Computed values

Compound	Symmetry	Case	Functional	Result
ZrW2N3	R32	-	HSE03+SOC	calculated electronic band gap 0.0 eV
Y2P4O13	C2221	neutral O vacancy, site 4b at 0 0.41 0.25, O-rich	r2SCAN	defect formation energy 3.5 eV
NbAcO4	I41/a	-	r2SCAN	calculated density 6.94 g/cm3; formation energy ΔEcp relative to the most competing phases -105 meV per atom; cohesive energy (E_coh) 6.98 eV/atom
SnIn3Au2	P-4m2	-	LDA	mean density of states in a window of roughly ±0.2 eV centred on EF 0.296 states/eV per atom
SnHfO4	Cmmm	-1.5% biaxial strain in the (100) plane	PET-MAD-S 1.6 (machine-learned potential)	strain energy per atom 9.834 meV per atom; mean biaxial stress (tension positive) -8.748 GPa
Ag3Sn2Si3P6	I-43m	C on P's site, in the growth that favours it most	r2SCAN with HSE06 band edges	defect formation energy with EF halfway between the VBM and CBM 1.46 eV
TiSi2O6 (1 0 0) surface	C2/c	terminated by half a plane of O over Si, half a plane of O and O	r2SCAN	direction-averaged surface stress (tensile positive) -1.3 N/m
Ca4GeS5	I4	-	r2SCAN	maximum squared thickness-shear coupling factor 8.5 %; max. e31,f (clamped film) 1.43 C/m2; max. energy harvesting FoM 4.9 GPa